Calculated properties

orthorhombic tungsten molybdenum sulfide (WMoS4) in Amm2, no. 38, Re at the W position (ReW) by r2SCAN+rVV10 with HSE06 band edges -> zero-phonon line energy E_ZPL for capture of a hole by the defect with charge 0 1.15 eV, reorganisation energy λ for hole capture by a centre of charge 0 0.20 eV, mean phonon energy ħω for hole capture at q = 0 24 meV, S (Huang–Rhys, lower bound) for h⁺ capture at q = 0 8.3, classical hole capture barrier (q = 0) 1.14 eV, luminescence band maximum for radiative capture of a hole by the defect with charge 0 0.95 eV
orthorhombic copper manganese hafnium selenide (CuMnHfSe4) in Imma, no. 74 by r2SCAN -> main component V_zz of the EFG tensor at Cu -1.52 ×10²¹ V/m², η_Q(Cu) 0.90, magnitude of C_Q(Cu) 8.07 MHz, highest-frequency Cu NQR line 4.54 MHz, main component V_zz of the EFG tensor at Mn 1.33 ×10²¹ V/m², η_Q(Mn) 0.06
Cu2HgSiTe4(001) with a SrTiO3(100) overlayer by r2SCAN+rVV10 -> ideal work of separation 0.658 J/m², shortest interfacial contact distance 1.92 Å, interface dipole -2.06 eV
Yb3Si5 on GaP(001) by r2SCAN with HSE06 band edges (remark: this method failed a lab check: a barrier's change between two contacts on one III–V crystal; this method failed a lab check: a barrier's change between two nitrides or other such compounds on Si or Ge) -> n-SBH 0.823 eV, p-SBH 1.41 eV